{"formula": "monoclinic ZrO2", "sg": "P21/c", "case": "Ga on Zr's site next to La on Zr's site", "xc": "DFT-r2SCAN", "remark": "the host may rearrange around Ga_Zr–La_Zr(+1); a lower state of Ga_Zr–La_Zr(+1) may be missing; the host may rearrange around Ga_Zr–La_Zr(0)", "(+/0) donor level above the valence band [eV]": -0.24}
{"formula": "zinc-blende GaAs", "sg": "F-43m", "case": "Ga on As's site next to O on As's site", "xc": "DFT-r2SCAN", "remark": "the host may rearrange around Ga_As–O_As(-3); at or just beyond a band edge in HSE06", "(−/3−) transition level above the valence band [eV]": 1.17}
{"formula": "S2Sb2Se", "sg": "R-3m", "case": "V_S", "xc": "DFT-HSE06", "remark": "further charges may be stable", "(2+/+) double donor level above the valence band [eV]": 0.88, "(2+/+) double donor level below the conduction band [eV]": 0.00, "(+/0) donor level above the valence band [eV]": 0.88, "(+/0) donor level below the conduction band [eV]": 0.00}
{"formula": "LiN3Si2", "sg": "Cmc21", "case": "N_Si", "xc": "DFT-HSE06", "(+/0) donor level above the valence band [eV]": 1.74, "(+/0) donor level below the conduction band [eV]": 4.77, "(0/−) acceptor level above the valence band [eV]": 2.14, "(0/−) acceptor level below the conduction band [eV]": 4.37, "(−/2−) double acceptor level above the valence band [eV]": 3.84, "(−/2−) double acceptor level below the conduction band [eV]": 2.67}
{"formula": "WMo2Se2S4", "sg": "P3m1", "case": "S vacancy, site 1b at 1/3 2/3 0.42", "xc": "DFT-HSE06", "(0/−) acceptor level above the valence band [eV]": 0.84, "(0/−) acceptor level below the conduction band [eV]": 0.31}
{"formula": "AsSiTe3", "sg": "R-3", "case": "V_As", "xc": "r²SCAN+rVV10 with HSE06 band edges", "remark": "From another starting structure this defect rearranged the whole cell, so a lower form exists, its energies are upper limits, and its levels may be wrong", "(0/−) acceptor level above the valence band [eV]": 0.01, "(0/−) acceptor level below the conduction band [eV]": 1.02, "(−/2−) double acceptor level above the valence band [eV]": 0.02, "(−/2−) double acceptor level below the conduction band [eV]": 1.01, "(2−/3−) triple acceptor level above the valence band [eV]": 0.04, "(2−/3−) triple acceptor level below the conduction band [eV]": 0.98}
{"formula": "ScAlCO", "sg": "P63mc", "case": "Mg on Sc's site", "xc": "r²SCAN with HSE06 band edges", "(0/−) acceptor level above the valence band [eV]": 0.05, "(0/−) acceptor level below the conduction band [eV]": 2.12}
{"formula": "MgO", "sg": "Fm-3m", "case": "Ga on Mg's site next to Ti on Mg's site", "xc": "DFT-r2SCAN", "(3+/2+) triple donor level above the valence band [eV]": 2.13, "(2+/+) double donor level above the valence band [eV]": 3.81, "(+/−) transition level above the valence band [eV]": 4.75}
{"formula": "Bi2CuO6Sb", "sg": "P21/c", "case": "N_O, 4e site (0.36, 0.05, 0.23)", "xc": "DD-RSH-CAM", "remark": "further charges may be stable", "(0/−) acceptor level above the valence band [eV]": 2.22, "(0/−) acceptor level below the conduction band [eV]": 1.59}
{"formula": "zincblende Si0.5Ge0.5", "sg": "F-43m", "case": "O_i–H_i complex, ordered alloy", "xc": "DFT-HSE06", "(+/−) transition level above the valence band [eV]": 0.67, "(+/−) transition level below the conduction band [eV]": 0.42}
{"formula": "Sr2B5O9(OH)·H2O", "sg": "P1", "case": "F_O, on the 1a site, fractional coordinates 0.85, 0.21, 0.21", "xc": "r²SCAN with HSE06 band edges", "(+/−) transition level above the valence band [eV]": 3.80, "(+/−) transition level below the conduction band [eV]": 3.16}
{"formula": "amorphous HfAl2O5", "case": "Mg on Al's site, mean over sites", "xc": "DFT-r2SCAN", "remark": "the same calculation in HSE06 failed its lab check; a learned potential made the glass", "(0/−) acceptor level above the valence band [eV]": 0.30}
{"formula": "monoclinic Ba2BiO6Ta", "case": "Pb_Bi", "xc": "r²SCAN with HSE06 band edges", "remark": "The perfect crystal gains by a distortion that a defect or a carrier set off in another calculation, so it is probably unstable at 0 K, and these numbers are for the undistorted form", "(+/−) transition level above the valence band [eV]": 1.09, "(+/−) transition level below the conduction band [eV]": 2.45}
{"formula": "chalcopyrite In0.5Ga0.5As", "case": "Si_Ga", "xc": "DD-RSH-CAM", "remark": "further charges may be stable", "(+/0) donor level above the valence band [eV]": 0.99, "(+/0) donor level below the conduction band [eV]": 0.00}
{"formula": "wurtzite GaN", "sg": "P63mc", "case": "As on N's site next to In on Ga's site", "xc": "DFT-HSE06", "(+/0) donor level above the valence band [eV]": 0.50, "(+/0) donor level below the conduction band [eV]": 2.70}
{"formula": "orthorhombic Sb2Se3", "case": "Er_Sb, 4c site (0.03, 0.25, 0.24)", "xc": "r²SCAN+rVV10 with HSE06 band edges", "remark": "The perfect crystal gains by a distortion that a defect or a carrier set off in another calculation, so it is probably unstable at 0 K, and these numbers are for the undistorted form; 4f levels left out", "(+/0) donor level above the valence band [eV]": 0.10, "(+/0) donor level below the conduction band [eV]": 0.78}
{"formula": "CuInHfS4", "sg": "Imma", "case": "Cu vacancy", "xc": "r²SCAN with HSE06 band edges", "(0/−) acceptor level above the valence band [eV]": 0.02, "(0/−) acceptor level below the conduction band [eV]": 1.28}
{"formula": "zinc-blende CdS", "sg": "F-43m", "case": "Ag on Cd's site", "measured": "CdS (P63mc): defect level above the valence band 260 meV, or 0.26 eV (for Ag, acceptor)", "xc": "r²SCAN with HSE06 band edges", "remark": "further charges may be stable", "(0/−) acceptor level above the valence band [eV]": 0.91, "(0/−) acceptor level below the conduction band [eV]": 1.20}
{"formula": "Ag2F2O6Se2Zr", "sg": "Cmce", "case": "Al_Zr", "xc": "DFT-HSE06", "remark": "further charges may be stable", "(0/−) acceptor level above the valence band [eV]": 0.65, "(0/−) acceptor level below the conduction band [eV]": 3.10}
{"formula": "HfV2O7", "sg": "Pa-3", "case": "N on O's site, site 4b at 0.5 0.5 0.5", "xc": "DFT-HSE06", "(+/0) donor level above the valence band [eV]": 1.50, "(+/0) donor level below the conduction band [eV]": 2.64, "(0/−) acceptor level above the valence band [eV]": 1.89, "(0/−) acceptor level below the conduction band [eV]": 2.26}
{"formula": "Au3Bi4Sm3", "sg": "I-43d", "case": "Zr_Sm", "xc": "DFT-HSE06", "remark": "4f levels left out", "(+/0) donor level above the valence band [eV]": 0.77, "(+/0) donor level below the conduction band [eV]": 0.00}
{"formula": "K3VO3S", "sg": "P21/m", "case": "F on S's site", "xc": "DFT-HSE06", "(+/0) donor level above the valence band [eV]": 2.90, "(+/0) donor level below the conduction band [eV]": 1.44, "(0/−) acceptor level above the valence band [eV]": 4.08}
{"formula": "CdAlSbS", "sg": "R3m", "case": "Ni on Al's site", "xc": "DFT-HSE06", "(0/−) acceptor level above the valence band [eV]": 0.38, "(0/−) acceptor level below the conduction band [eV]": 0.67}
{"formula": "double perovskite O6ScSr2Ta", "sg": "P21/c", "case": "substitutional vanadium impurity at the Sc site", "xc": "DFT-HSE06", "(2+/+) double donor level above the valence band [eV]": 1.68, "(2+/+) double donor level below the conduction band [eV]": 3.42, "(+/0) donor level above the valence band [eV]": 2.51, "(+/0) donor level below the conduction band [eV]": 2.59, "(0/−) acceptor level above the valence band [eV]": 3.90, "(0/−) acceptor level below the conduction band [eV]": 1.20}
{"formula": "I4Nb", "sg": "Cmc21", "case": "V_I, 8b (0.24, 0.24, 0.84)", "xc": "DFT-HSE06", "(+/0) donor level above the valence band [eV]": 0.63, "(+/0) donor level below the conduction band [eV]": 0.38}
{"formula": "GeO6Se2", "sg": "P21/c", "case": "V_O, 4e site (0.28, 0.16, 0.98)", "xc": "DD-RSH-CAM", "remark": "further charges may be stable", "(2+/+) double donor level above the valence band [eV]": 2.63, "(2+/+) double donor level below the conduction band [eV]": 5.18, "(+/0) donor level above the valence band [eV]": 3.89, "(+/0) donor level below the conduction band [eV]": 3.91, "(0/2−) transition level above the valence band [eV]": 6.09, "(0/2−) transition level below the conduction band [eV]": 1.72}
{"formula": "inverse spinel Ga2MgO4", "sg": "P4122", "case": "Si_Ga, 4b (0.5, 0.24, 0)", "xc": "r²SCAN with HSE06 band edges", "remark": "further charges may be stable", "(+/0) donor level above the valence band [eV]": 4.71, "(+/0) donor level below the conduction band [eV]": 0.04}
{"formula": "amorphous Si0.4286N0.5714", "case": "Bi_Si, mean of the individual site values", "xc": "DFT-HSE06", "remark": "this method failed its lab check in oxides; a learned potential made the glass; the carrier often lies away from the defect", "(−/2−) double acceptor level above the valence band [eV]": 3.46, "(−/2−) double acceptor level below the conduction band [eV]": 0.75}
{"formula": "La2O4SeSi", "sg": "Pbcm", "case": "N_O, 8e site (0.45, 0.23, 0.62)", "xc": "DD-RSH-CAM", "(+/−) transition level above the valence band [eV]": 0.98, "(+/−) transition level below the conduction band [eV]": 3.43}
{"formula": "BaKO7Si2Y", "sg": "P21/c", "case": "Zr_Y", "xc": "DFT-HSE06", "(+/0) donor level above the valence band [eV]": 5.65, "(+/0) donor level below the conduction band [eV]": 0.84}
{"formula": "SrLaSbTe", "sg": "R3m", "case": "Li on Sr's site", "xc": "DD-RSH-CAM", "(0/−) acceptor level above the valence band [eV]": 0.03, "(0/−) acceptor level below the conduction band [eV]": 0.90}
{"formula": "α-CN2Sr", "sg": "Pnma", "case": "N_i", "xc": "r²SCAN with HSE06 band edges", "(+/0) donor level above the valence band [eV]": 1.97, "(+/0) donor level below the conduction band [eV]": 2.87, "(0/−) acceptor level above the valence band [eV]": 2.66, "(0/−) acceptor level below the conduction band [eV]": 2.17, "(2−/3−) triple acceptor level above the valence band [eV]": 4.46, "(2−/3−) triple acceptor level below the conduction band [eV]": 0.38}